* TiNi2Si6 (P-3m1), -3% biaxial strain in the (0001) plane: WC density of states within about 0.2 eV of the Fermi level 0.381 states/eV per atom
* HfTi3O8 (P-1), at 300 K: r2SCAN frequency below which heat is carried (50%) 79 cm-1, frequency below which heat is carried (90%) 342 cm-1
* Ba2Ni2Ga (R-3m, #166): r2SCAN+rVV10 site moments (Ba) 0.06 μB, site moments (Ni) 0.07 μB
* Zr2GaSn (P21/m): r2SCAN field gradient Vzz (Ga) -4.09 ×10²¹ V/m², field gradient's asymmetry (Ga) 0.61, quadrupole coupling size (Ga) 16.9 MHz, highest NQR line (Ga) 8.96 MHz, field gradient Vzz (Sn) -6.73 ×10²¹ V/m², field gradient's asymmetry (Sn) 0.38
* Mg2SiO4 (P-3m1, #164), point defect Fe_Si, 1 of 6 replaced: DD-r2SCANH (remark: doubtful) theoretical widest gap near the Fermi level 3.812 eV [experimental value: undoped Mg2SiO4 (forsterite, Pnma): optical gap = 7.5 eV (single crystal, onset of absorption, possibly excitonic, band gap may be higher, optical transmission)]
* ZnC4O4·2H2O (C2/c): r2SCAN shifted to the HSE06 gap onset of direct absorption at 1 per μm 5.53 eV, theoretical onset above band gap 0.05 eV, onset of direct absorption at 10 per μm 5.56 eV, direct absorption at 589 nm 0.00 per μm, efficiency of an ideal solar cell 0.5 μm thick by direct absorption 0.0 %
* CsK2LaBr6 (R3, #146): r2SCAN+rVV10 electron density of states mass 40 m_e, effective density of conduction states at 300 K 6.4e+21 per cm³, distance to the next conduction band 0.04 eV, hole mass 16 m_e, hole density of states mass 19 m_e, effective density of valence states at 300 K 2.1e+21 per cm³
* SiGe (P21, #4), (2,2) superlattice: Tersoff (force field) volume 20.4 Å³ per atom
* C6H18Cl2N2O2Zn (P21, #4): r2SCAN+rVV10 field gradient Vzz (Zn) 2.43 ×10²¹ V/m², field gradient's asymmetry (Zn) 0.87, quadrupole coupling size (Zn) 7.16 MHz, highest NQR line (Zn) 1.93 MHz
* C10H15As5Cu2FeI2 (P-1, #2): r2SCAN+rVV10 band centre from the valence band top (filled shells, As 4s) -10.19 eV, electrons per atom (filled shells, As 4p) 3.3, electrons per atom (filled shells, H 1s) 0.7, band centre from the valence band top (filled shells, H 1s) -5.83 eV, electrons per atom (filled shells, I 5p) 5.5, band centre from the valence band top (filled shells, I 5p) -2.50 eV
* MnFe3Co2(010) (Cmmm, #65), 17.9 Å slab: vdW-DF-cx net magnetic moment 2.11 μB per atom
* Fr2NaAsO4 (P21/m): r2SCAN formation energy -1.83 eV per atom
* Li2YLuSeS3 (Pm, #6): vdW-DF-cx formation energy -2.02 eV per atom
* TaWGe (P-62m): r2SCAN field gradient Vzz (Ta) 20.6 ×10²¹ V/m², field gradient's asymmetry (Ta) 0.65, quadrupole coupling size (Ta) 1581 MHz, highest NQR line (Ta) 324 MHz, field gradient Vzz (W) 7.94 ×10²¹ V/m², field gradient's asymmetry (W) 0.37
* Sr3Mg3Ag8 (Immm): r2SCAN formation energy -0.21 eV per atom
* Ca2Ir2Ga (C2/c, #15): r2SCAN states at the Fermi level per eV per atom of its element (Ca 3d) 0.16, states at the Fermi level per eV per atom of its element (Ir 5d) 0.68, states at the Fermi level per eV per atom of its element (Ga 4s) 0.050, states at the Fermi level per eV per atom of its element (Ga 4p) 0.45